Calculated properties

[DFT-PBEsol] RuPdNi2Si4 (space group Pm): cell volume V (8 atoms) = 102.4 Å³
[DFT-r2SCAN] B1 HfN: cell volume V (Z = 4) = 93.01 Å³